r²SCAN run on cubic Ag2AuIn (space group F-43m, #216) finished: CIE L* = 79, CIE a* = 5, b* = -3, CIE 1976 a,b chroma = 6
r²SCAN run on La4RuPd2 (space group C2/m) finished: CIE L* = 77, CIE a* = 2, b* = 3, CIE 1976 a,b chroma = 4
r²SCAN run on tetragonal Zr3Mn2Au (space group P4/mmm, #123) finished: CIE L* = 79, CIE a* = 1, b* = 9, CIE 1976 a,b chroma = 9
r2SCAN+rVV10 run on tetragonal Y10C3Bi4 (space group I4/mmm, #139) finished: CIE L* = 60, CIE a* = 5, b* = -10, CIE 1976 a,b chroma = 11
r²SCAN run on CoRu2Al3 (space group P4/mmm) finished: CIE L* = 72, CIE a* = 3, b* = 8, CIE 1976 a,b chroma = 8
r²SCAN run on orthorhombic Sr2NiAgSn4 (space group Amm2, #38) finished: CIE L* = 72, CIE a* = 0.00, b* = -3, CIE 1976 a,b chroma = 3
r²SCAN run on cubic Sc6Zn2CN (space group Fm-3m, #225) finished: CIE L* = 76, CIE a* = -2, b* = -2, CIE 1976 a,b chroma = 3
r²SCAN run on trigonal TiNbPd (space group P-3m1, #164) finished: CIE L* = 85, CIE a* = 0.00, b* = 4, CIE 1976 a,b chroma = 4
r²SCAN run on tetragonal LaMg4Pt2 (space group P4_2/mnm, #136) finished: CIE L* = 83, CIE a* = 0.00, b* = 5, CIE 1976 a,b chroma = 5
r²SCAN run on tetragonal Sr2IrIn8 (space group P4/mmm, #123) finished: CIE L* = 89, CIE a* = -2, b* = 4, CIE 1976 a,b chroma = 5
r2SCAN+rVV10 run on tetragonal CuIn2AsSe2 (space group I-4m2, #119) finished: CIE L* = 62, CIE a* = -2, b* = 1, CIE 1976 a,b chroma = 2
r²SCAN run on monoclinic La3Rh2Ga4 (space group C2/m, #12) finished: CIE L* = 77, CIE a* = 2, b* = 3, CIE 1976 a,b chroma = 4
r²SCAN run on trigonal Ra3Bi2MgO9 (space group P-3m1, #164) finished: CIE L* = 45, CIE a* = 0.00, b* = 1, CIE 1976 a,b chroma = 1
r²SCAN run on tetragonal Ti2RhCu (space group I4/mmm, #139) finished: CIE L* = 73, CIE a* = 4, b* = 4, CIE 1976 a,b chroma = 6
r²SCAN run on Sr2MgAg3Ge4 (space group P-4m2) finished: CIE L* = 69, CIE a* = 12, b* = 3, CIE 1976 a,b chroma = 12
r²SCAN run on orthorhombic Th2Al7 (space group Pbam, #55) finished: CIE L* = 88, CIE a* = 0.00, b* = 1, CIE 1976 a,b chroma = 1
r²SCAN run on cubic Ta2Ru6B (space group Fm-3m, #225) finished: CIE L* = 81, CIE a* = -3, b* = -5, CIE 1976 a,b chroma = 6
r²SCAN run on tetragonal Y5PtZn4 (space group P4/mmm, #123) finished: CIE L* = 74, CIE a* = 0.00, b* = 2, CIE 1976 a,b chroma = 2
r²SCAN run on rhombohedral Mg4Pt3Ag (space group R-3m, #166) finished: CIE L* = 86, CIE a* = -1, b* = 0.00, CIE 1976 a,b chroma = 1
r²SCAN run on Na3CmF8 (space group I4/mmm) finished: CIE L* = 32, CIE a* = 2, b* = -4, CIE 1976 a,b chroma = 5
r2SCAN+rVV10 run on trigonal ordered Sr0.5Ca0.5AgBi (space group P-3m1, #164) finished: CIE L* = 79, CIE a* = -4, b* = -2, CIE 1976 a,b chroma = 4
r²SCAN run on tetragonal Y2RhPt3Al4 (space group P-4m2, #115) finished: CIE L* = 79, CIE a* = 3, b* = 6, CIE 1976 a,b chroma = 6
r²SCAN run on PdGa2Sn (space group P21/m) finished: CIE L* = 88, CIE a* = 1, b* = 1, CIE 1976 a,b chroma = 1
r²SCAN run on monoclinic Ta2Se (space group C2/m, #12) finished: CIE L* = 76, CIE a* = 0.00, b* = 3, CIE 1976 a,b chroma = 3
r²SCAN run on Zr3C2 (space group C2/m) finished: CIE L* = 72, CIE a* = -2, b* = 7, CIE 1976 a,b chroma = 7
r²SCAN run on monoclinic HfTaN (space group C2/m, #12) finished: CIE L* = 77, CIE a* = 0.00, b* = 4, CIE 1976 a,b chroma = 4
r²SCAN run on orthorhombic Ti3AuN (space group Cmcm, #63) finished: CIE L* = 79, CIE a* = 1, b* = 5, CIE 1976 a,b chroma = 5
r²SCAN run on monoclinic Li4Yb3Ge2N6 (space group C2/m, #12) finished: CIE L* = 45, CIE a* = 2, b* = -4, CIE 1976 a,b chroma = 5
r²SCAN run on Sr3IrCu (space group Pmmn) finished: CIE L* = 73, CIE a* = 0.00, b* = 2, CIE 1976 a,b chroma = 2
r2SCAN+rVV10 run on monoclinic Ag2I2Cl5 (space group C2/m, #12) finished: CIE L* = 51, CIE a* = 4, b* = 4, CIE 1976 a,b chroma = 6
r²SCAN run on monoclinic ordered SrIn1.5Al0.5 (space group Cm, #8) finished: CIE L* = 83, CIE a* = -3, b* = 0.00, CIE 1976 a,b chroma = 3
r²SCAN run on Cu3Ag (space group C2/m) finished: CIE L* = 86, CIE a* = 2, b* = 8, CIE 1976 a,b chroma = 8